| crystal | symmetry | system | method | result |
|---|---|---|---|---|
| Sr3MgGeN4 | Pnna | - | r2SCAN | hydrostatic pressure coefficient of the energy gap 55.5 meV/GPa; computed hydrostatic deformation potential of the gap (dE_g/dlnV) -4.41 eV; computed direct-gap volume deformation potential aV -4.41 eV; modulus of hydrostatic compression 79.6 GPa |
| HfMo2 | I4/mmm, no. 139 | - | r2SCAN | nearest-neighbour spacing d(Mo–Mo) 2.68 Å; Hf–Mo nearest-neighbor distance 2.90 Å |
| Ag(111) on W2C(111) (ζ-Fe2N structure) | - | - | r²SCAN+rVV10 | separation work 2.44 J m⁻²; work of adhesion (limited to the metal's work of cohesion) 2.44 J m⁻²; Young contact angle θY 14.8 degrees; equilibrium interfacial distance d0 1.74 Å |
| KRu4O8 | I4/m, no. 87 | - | r2SCAN | Néel point 219 K; mean-field transition temperature TMF 446 K; Weiss temperature -565 K; magnon bandwidth 274 meV; spin-wave velocity vsw (maximum) 49 km s⁻¹ |
| Mn2Pd3CuIn2 | R3m | - | r2SCAN | formation energy -0.4 eV atom⁻¹ |
| Tl2Ti2O7 | C2/m, no. 12 | - | a learned potential, harmonic, on a structure that the potential relaxed and DFT didn't | lowest zone-center optical phonon frequency (MLIP, imaginary shown as negative) 78 1/cm; highest Γ-point phonon frequency without LO-TO splitting (machine-learning potential) 858 1/cm; minimum phonon frequency over cell-doubling q-points with a machine-learned interatomic potential (negative values denote imaginary frequencies) 38 1/cm; largest imaginary phonon frequency from a machine-learning potential (given as negative, 0 if none) 0 1/cm; maximum phonon frequency (machine-learning potential) 957 1/cm; average phonon frequency from a machine-learning interatomic potential 341 1/cm |
| Sc2Ti2C3 | C2/m, no. 12 | - | r2SCAN | average partial charge on scandium by Bader partitioning 1.56 e; average partial charge on titanium by Bader partitioning 1.65 e; average partial charge on carbon by Bader partitioning -2.02 e |
| V3WMn2 | P4/mmm, no. 123 | - | r2SCAN | unscreened intraband plasma energy 3.67 eV; lowest principal unscreened plasma frequency 1.33 eV; lowest plasmon energy 15.48 eV; solar absorptance of an opaque sample 40 %; visible light transmittance of a 10 nm film 18 %; spectral width of the indefinite-permittivity range 0.00 eV |
| MgCo3Al2 | P4/mmm, no. 123 | - | r2SCAN | Vzz at the Mg nucleus -0.05 ×10²¹ V/m²; electric field gradient asymmetry η at the magnesium nucleus 0.00; Mg quadrupolar coupling magnitude 0.253 MHz; highest nuclear quadrupole resonance frequency of magnesium 0.076 MHz; Vzz at the Al nucleus -0.18 ×10²¹ V/m²; electric field gradient asymmetry η at the aluminum nucleus 0.00 |
| Rb(H2S)(SH) | P-1 | - | r²SCAN+rVV10 shifted to the HSE06 gap | refractive index at 589 nm for light polarized at 33° to b 1.74; 589 nm refractive index for polarization 7° off the c-axis 1.82; refractive index at 589 nm in a direction 44° from the a axis 1.97 |
| CsLuS2 | R-3m, no. 166 | at T = 300 K | r²SCAN+rVV10 | frequency below which phonons contribute 50% of κL in 100 nm grains 61 1/cm; frequency below which phonons contribute 90% of κL in 100 nm grains 116 1/cm |
| YbTaO4 (ytterbium tantalate) | P2/c, no. 13 | (010) face, terminated by 2 O, with Yb beneath, from the bulk band edges | r2SCAN | E_vac − E_CBM 6.9 eV |